Simulation summary

r²SCAN gives gallium zirconium nitride (GaZr4N3) in #194 a formation energy from the elements of -1.6 eV/atom.

GGA-PBEsol predicts that niobium ruthenium aluminum carbide (Nb4RuAlC2) in #187 has a formation energy from the elements of -0.5 eV/atom.

r²SCAN predicts that Ca2PtRhO6 in C2/m has a formation energy from the elements of -1.9 eV/atom.

r²SCAN+rVV10 predicts that C11H18Cl2N4OPdS in #2 has a formation energy from the elements of -0.2 eV/atom.

GGA-PBEsol predicts that LiYS2 in I41/amd has a formation energy from the elements of -1.9 eV/atom.

RPA@r²SCAN gives TaIr7 in Fm-3m a formation energy from the elements of -0.3 eV/atom.

r²SCAN gives ScPtAl in Pnma a formation energy from the elements of -1.2 eV/atom.

BLYP predicts that SnGeO4 in #113 has a formation energy from the elements of -1.5 eV/atom.